* AuTi3CN in P-3m1, No. 164: r2SCAN ρλ along the worst axis 48.3 ×10⁻¹⁶ Ω m²
* manganese platinum telluride (MnPt3Te8) in R-3m, No. 166: r2SCAN+rVV10 ρλ along the worst axis 40.4 ×10⁻¹⁶ Ω m², charge-current spin polarization Pj 23 %
* Mg2PdZn intermetallic in Cmcm, No. 63: r2SCAN ρλ along the worst axis 13.3 ×10⁻¹⁶ Ω m²
* Ti2PdPtZn4 in P-4m2: r2SCAN ρλ along the worst axis 28.2 ×10⁻¹⁶ Ω m²